Formula, Symmetry, System, Method, Remark, Result
BaSrO2, R-3m, "temperature: 600, bands: hse06, doping: 21", "Boltzmann transport at a constant relaxation time (r2SCAN's bands fitted to HSE06's, with spin-orbit coupling)", -, "Seebeck coefficient at 600 K and an electron concentration of 10²¹ cm⁻³ in the constant relaxation time approximation -71 μV/K; electron conductivity effective mass at n = 10²¹ cm⁻³ and 600 K 0.55 m0; N_v*K* (n-type, n = 10²¹ cm⁻³, T = 600 K) 3.3; (S²σ)_max for electron doping (CRTA, τ = 10 fs, T = 600 K) 30.0 μW/(cm K²); n-type PF_max (best axis, 600 K, τ = 10 fs) 31.3 μW/(cm K²); thermoelectric power factor (PF) anisotropy ratio, best/worst axis, with electron doping optimized for the best axis (T = 600 K) 1.1"
TbMgCo₄, No. 216, -, r2SCAN, -, calculated density 8.06 g cm⁻³
Sr₂HfO₄, No. 138, substitutional tin impurity at the hafnium site, "r2SCAN, against HSE06's band edges", -, "donor transition level below the conduction band minimum 4.74 eV; acceptor ionization energy ΔE_A from the valence band edge 5.10 eV; ionization energy of the deepest defect level, measured from the nearer band edge 0.68 eV; photon energy ħω_max at the maximum of the defect emission band 3.42 eV; classical barrier for nonradiative carrier capture 2.23 eV"
amorphous SiO₂/predominantly crystalline HfO₂ with an oxide layer of 75% niobium and 25% tellurium, -, -, r2SCAN, a learned potential made the glass, threshold-voltage change (ΔV_TH) -0.487 V; thickness increment Δt 3.437 Å; ΔE per cation vs. crystalline oxide -0.088 eV
Ti₄IrPd, No. 123, -, r2SCAN, -, Im ε_inter at ħω = 3 eV 14; Im ε_inter at ħω = 5 eV 11
BaCu₆Ge₂S₈, No. 57, "substitutional potassium impurity at the barium site, growth conditions most conducive to defect formation", r2SCAN with HSE06 band edges, -, defect formation energy at the valence band maximum (q = 0) 0.73 eV; defect formation energy at the valence band maximum (q = -1) 0.82 eV
Ta₂Cr₃Al, No. 166, -, r2SCAN, -, DOS at E_F with SOC 0.57 per eV per atom; atomization energy per atom with SOC 4.93 eV per atom
Rb₃SmY₂Se₆, No. 12, -, r2SCAN+rVV10, -, a-axis electron effective mass 0.48 m0; electron m* (∥ b) 0.48 m0; effective electron mass along c* 0.70 m0